First-principles data

SnIn₃Cu₄ (Pmm2) was studied in PET-OMat-S (machine-learned potential), where its cell volume equals 146.0 Å³, its number of atoms in the cell equals 8 and its volume per atom equals 18.25 Å³. Within HSE06, B2 PdLu is found to have a cell volume of 40.80 Å³, a number of formula units Z of 1 and a volume per atom of 20.40 Å³. Within PBEsol, ZnPdCa (Imma) is found to have a cell volume of 220.5 Å³, a number of formula units Z of 4 and a volume per atom of 18.38 Å³. Within r2SCAN+U, Cr₂Al₃Cu₅O₁₀ (C2/m) is found to have a cell volume (80 atoms) of 825.6 Å³. Within revPBE0, PbSnSe2 (R3m) is found to have a cell volume (hexagonal axes, Z = 3) of 371.0 Å³. Within LDA+SOC, zinc-blende TaC is found to have a cell volume of 107.7 Å³ and a number of atoms in the cell of 8. Mg4Pd3AuAl2 (C2) was studied in EAM (force field) (remark: doubtful: it relaxed to a cell whose proportions differ from the given one's by over 8%), where its cell volume (Z = 2) equals 389.0 Å³. delafossite AgScO2 (R-3m) was studied in r2SCAN, where its cell volume (hexagonal axes, 12 atoms) equals 165.2 Å³. Within PBEsol, Li5BiO (F-43m) is found to have a cell volume (Z = 4) of 478.1 Å³. Within r2SCAN, Mg3ZnV2O8 (R-3m) is found to have a cell volume (hexagonal axes, 42 atoms) of 435.3 Å³ and a volume per atom of 10.36 Å³. Within MACE-MPA-0 (machine-learned potential), NiFeCe₂N (P4/mmm) is found to have a cell volume (5 atoms) of 88.07 Å³ and a volume per atom of 17.61 Å³. Within r2SCAN+rVV10, NiWLi₂Cs₄As₄ (I222) is found to have a cell volume (24 atoms) of 655.9 Å³. Within HSE06, Ag₂CaTe₂ (P-3m1) is found to have a cell volume (Z = 1) of 139.0 Å³. YTl₂NaCl₆ (I4/m) was studied in r2SCAN, where its cell volume equals 574.8 Å³ and its number of atoms in the cell equals 20. OsTb₃ (Pnma) was studied in r2SCAN, where its cell volume equals 426.6 Å³, its number of atoms in the cell equals 16 and its volume per atom equals 26.66 Å³. Pd₅Tb₂Ge₂ (P4/mmm) was studied in r2SCAN, where its cell volume equals 159.2 Å³, its number of atoms in the cell equals 9 and its volume per atom equals 17.69 Å³. TiMnO₃-II was studied in PBEsol (remark: not the ground state), where its cell volume (hexagonal axes) equals 315.3 Å³, its number of atoms in the cell equals 30 and its volume per atom equals 10.51 Å³. Within GFN1-xTB (tight binding), Ag₃NaI₄ (P-43m) is found to have a cell volume of 295.3 Å³, a number of atoms in the cell of 8 and a volume per atom of 36.91 Å³. AuInS2 (P3m1) was studied in AM05, where its cell volume (4 atoms) equals 101.0 Å³ and its volume per atom equals 25.26 Å³. Within r2SCAN, Y2Au3In (Fmmm) is found to have a cell volume (Z = 8) of 1059 Å³ and a volume per atom of 22.07 Å³. Na2MoO4 (Fd-3m) was studied in BLYP, where its cell volume equals 801.4 Å³, its number of atoms in the cell equals 56 and its volume per atom equals 14.31 Å³. Au₂Mo₄Ca (P4mm) was studied in r2SCAN, where its cell volume (Z = 2) equals 247.8 Å³. Ag2TiCl6 (R-3) was studied in vdW-DF3-opt1, where its cell volume (hexagonal axes, Z = 3) equals 593.3 Å³. Within PBEsol, MgNa₄Ge₂Se₆ (C2) is found to have a cell volume of 622.3 Å³, a number of atoms in the cell of 26 and a volume per atom of 23.93 Å³. Ru₂TiHfO₈ (P2/m) was studied in PET-MAD-S 1.6 (machine-learned potential), where its cell volume equals 132.6 Å³ and its number of formula units Z equals 1. GeVO4 (Cmmm) was studied in r2SCAN+U, where its cell volume equals 114.6 Å³, its number of atoms in the cell equals 12 and its volume per atom equals 9.550 Å³. Within HSE06+D3(BJ), NbOCl₂Br (C2/m) is found to have a cell volume of 466.5 Å³, a number of formula units Z of 4 and a volume per atom of 23.32 Å³. CoNi4Cu3 (P3m1) was studied in PBEsol, where its cell volume (8 atoms) equals 85.83 Å³. Within r2SCAN, ScSiTe (P4/nmm) is found to have a cell volume of 129.1 Å³ and a number of formula units Z of 2. ordered Rb₀.₈K₀.₂H (R-3m) was studied in HSE06, where its cell volume (hexagonal axes) equals 791.2 Å³ and its number of atoms in the cell equals 30. CuAg4 (Immm) was studied in r2SCAN, where its cell volume (Z = 2) equals 161.8 Å³. B3P3N8 (P-6) was studied in PBE, where its cell volume equals 118.4 Å³ and its number of atoms in the cell equals 14.